crystal  space group  case  theory  cleavage energy [J/m2]
monoclinic ZrBrCl  P2_1/m, no. 11  nanosheet, layer count 1  r2SCAN+D3(BJ)  0.3